1. TaNbB (space group Cmcm), (021) surface: r2SCAN+rVV10 surface formation energy 3.6 J m⁻²
2. Mg11Zn4TiS16 (space group P1), (-332) surface: DFT (r2SCAN) surface formation energy 0.6 J m⁻²
3. Sc2MnFe3 (space group R-3m), (10-14) surface: DFT (r2SCAN) surface formation energy 2.0 J m⁻²
4. Pb2Se11 (space group #18), (501) face: r2SCAN+rVV10 surface formation energy 0.3 J m⁻²
5. Pd3Au3Cu2 (space group Immm), (100) surface, 7.8 Å film: PET-MAD-S 1.6 (machine-learned potential) surface formation energy 1.5 J m⁻²
6. Co2Al2Si (space group #164), (10-10) face, spin-paired calculation: DFT (r2SCAN) surface formation energy 2.2 J m⁻²
7. LiAl5Sb4Te2 (space group #5), (310) face: DFT (r2SCAN) (remark: may be polar) surface formation energy 0.6 J m⁻²
8. V4SiSb2 (space group #140), (100) face, top layer V, then Sb: DFT (r2SCAN) surface formation energy 1.8 J m⁻²
9. WRh3 (space group #221), (311) face, 10.4 Å thick layer: vdW-DF3-opt2 (remark: doubtful: it includes the strain energy of another functional's geometry) surface formation energy 3.0 J m⁻²
10. beta-GeTe, (311) face: r2SCAN+rVV10 surface formation energy 0.4 J m⁻²
11. KN3O4 (space group #14), (12-1) face: DFT (r2SCAN) surface formation energy 0.1 J m⁻²
12. Ta2Be (space group #140), (301) face: DFT (r2SCAN) surface formation energy 3.1 J m⁻²
13. Ag2TeSe2 (space group #12), (20-3) face: r2SCAN+rVV10 (remark: perhaps lowered by a distortion) surface formation energy 0.4 J m⁻²
14. Ba2Al7Si (space group #115), (112) face, top layer 2 Al, then Ba2Al3Si: DFT (r2SCAN) surface formation energy 0.7 J m⁻²
15. SrSnTeO6 (space group #149), (11-20) face, 8.0 Å thick layer: DFT-PBEsol surface formation energy 1.3 J m⁻²
16. MgVO3 (space group #63), (010) face, top layer O, then MgV: r2SCAN+U surface formation energy 0.9 J m⁻²
17. Li2SrAg2Sb2 (space group #166), (0001) face: DFT (r2SCAN) surface formation energy 0.4 J m⁻²
18. LiBa2N (space group #137), (001) face, top layer Li, then Ba: r2SCAN+rVV10 surface formation energy 0.4 J m⁻²
19. KHg2AlTe4 (space group #20), (010) face: DFT (r2SCAN) (remark: may be polar) surface formation energy 0.5 J m⁻²
20. Fe2NiB (space group #62), (021) face: DFT (r2SCAN) surface formation energy 2.5 J m⁻²
21. ZnSiSbAs (space group #9), (20-1) face: DFT (r2SCAN) surface formation energy 0.7 J m⁻²
22. Ge (space group P43212), (100) surface, ending in Ge over Ge, Ge and Ge: DFT (r2SCAN) surface formation energy 1.0 J m⁻² [experiment: Ge (Fd-3m): surface energy 1.06 J/m² ({111} implied)]
23. SnO (space group #159), (11-20) face: r2SCAN+rVV10 surface formation energy 0.4 J m⁻²
24. Sc3GeTe2 (space group #166), (01-12) face: DFT (r2SCAN) surface formation energy 0.8 J m⁻²
25. ZnTiN2 (space group #156), (11-20) face: DFT (r2SCAN) surface formation energy 1.5 J m⁻²
26. CaAs3 (space group #2), (010) face, top layer Ca, then 2 As: DFT (r2SCAN) surface formation energy 0.4 J m⁻²
27. Ba24AgN8F23 (space group #8), (001) face: DFT (r2SCAN) surface formation energy 0.3 J m⁻²
28. MgCu3Ga2 (space group P63/mmc), (10-10) surface, 7.2 Å film: DFT (r2SCAN) surface formation energy 1.4 J m⁻²
29. baryte (BaSO4), (001) face: DFT-PBEsol surface formation energy 0.3 J m⁻²
30. MnFe2 (space group #139), (105) face: DFT (r2SCAN) surface formation energy 2.3 J m⁻²
31. Hg(OH)F (space group P212121), (010) surface, ending in OF over Hg2H2: DFT (r2SCAN) surface formation energy 0.2 J m⁻²
32. Sm2TlH2 (space group #139), (105) face: DFT (r2SCAN) surface formation energy 1.2 J m⁻²